With HISS, we obtain for PrNiSi (I41md, No. 109) (remark: other calculations of this phase find no net moment) a magnetic moment per formula unit of 2.10 μB. With r²SCAN+rVV10, we obtain for La6Ga11TaO28 (C2, No. 5) a magnetic moment per formula unit of 0.00 μB. Calculations on Li3NiCoMnO6 (C2, No. 5) with revPBE (remark: in its own antiferromagnetic order) yield a magnetic moment per formula unit of 0.00 μB. Calculations on Li2Mn5Si4O14 (P1, No. 1) with PBE+U (remark: another spin order may be lower) yield a magnetic moment per formula unit of 5.0 μB. Calculations on PtCo3 (Fmmm) with r²SCAN (remark: another spin order may be lower) yield a magnetic moment per formula unit of 6.23 μB. Calculations on Mn2FeGe (F-43m, No. 216) with LDA+SOC (remark: doubtful; other calculations of this phase find no net moment) yield a magnetic moment per formula unit of 2.04 μB. With r²SCAN, we obtain for Ta6Mo12Ga5AlB24 (Pmmm, No. 47) a magnetic moment per formula unit of 0.00 μB. With r²SCAN, we obtain for antiperovskite Mn3PdN (Pm-3m, No. 221) (remark: not the ground state) a magnetic moment per formula unit of 11.39 μB. Calculations on Y5SiS4 (I4/m, No. 87) with r²SCAN yield a magnetic moment per formula unit of 0.00 μB. With vdW-DF-cx, we obtain for ZnHPTeO6 (P21) a magnetic moment per formula unit of 0.00 μB. With r²SCAN, we obtain for Co3AgCu2 (P3m1, No. 156) (remark: another spin order may be lower) a magnetic moment per formula unit of 5.56 μB. Calculations on Ti2CoNi (P4/mmm) with r²SCAN yield a magnetic moment per formula unit of 0.00 μB. Calculations on CaCu5-type LaCo5 (P6/mmm, No. 191) with LDA yield a magnetic moment per formula unit of 6.31 μB. Calculations on Ta2SiTe4 (P-1, No. 2) with r²SCAN+rVV10 yield a magnetic moment per formula unit of 0.00 μB. With r²SCAN, we obtain for Ba6Ni2O9 (Pmmm, No. 47) (remark: the magnetic order is undecided) a magnetic moment per formula unit of 2.12 μB. Calculations on ZrVF6 (Fm-3m, No. 225) with r²SCAN+U yield a magnetic moment per formula unit of 0.00 μB. Calculations on Gd2OsIn8 (P4/mmm, No. 123) with r²SCAN yield a magnetic moment per formula unit of 0.00 μB. With r²SCAN, we obtain for Be2VN3 (Cmc21, No. 36) a magnetic moment per formula unit of 0.00 μB. With r²SCAN, we obtain for Nb2BeGe (P21/m) a magnetic moment per formula unit of 0.00 μB. With r²SCANh, we obtain for hexagonal BaTiO3 a magnetic moment per formula unit of 0.00 μB. Calculations on NbCo3NiAg (R3m, No. 160) with HSE06 (remark: another spin order may be lower) yield a magnetic moment per formula unit of 5.29 μB. With r²SCAN, we obtain for IrGe (P63mc) a magnetic moment per formula unit of 0.00 μB. Calculations on Ba2NiSi3 (P-62m, No. 189) with r²SCAN yield a magnetic moment per formula unit of 0.00 μB. With r²SCAN+SOC, we obtain for MnIr4 (I4/m) (remark: not the ground state) a magnetic moment per formula unit of 3.38 μB.